Computed values

| compound | space group | functional | density of states at the Fermi level [per eV per atom] |
|---|---|---|---|
| CuLa2Zn5 | Cmcm | r²SCAN | 0.73 |